According to r²SCAN, Ti7AlH2 [Fm-3m] has a conventional cell volume of 552.0 Å³ and a number of atoms in the cell of 40.
At the PBEsol level, Nb2Co3Cu [Ama2] shows a conventional cell volume of 299.7 Å³ and a number of formula units Z of 4.
At the LDA level, GeSi2 [P6222] shows a cell volume V of 141.4 Å³ and a number of atoms in the cell of 9.
According to PBE+D3, cubic Y2O3 [Ia-3] has a unit cell volume (Z = 16) of 1190 Å³.
According to r²SCAN, LaMnSbO [P4/nmm] has a unit cell volume of 173.3 Å³ and a number of formula units Z of 2.
At the EAM (force field) level, FePtPd2Ni2 [C2] shows a unit cell volume of 155.2 Å³ and a number of formula units Z of 2.
According to AM05, KOsF6 [R-3] has a cell volume (hexagonal axes, Z = 3) of 395.1 Å³ and a volume per atom of 16.46 Å³.
According to HSE06, Lu3N2 [P-3m1] has a cell volume V (Z = 1) of 83.33 Å³ and a volume per atom of 16.67 Å³.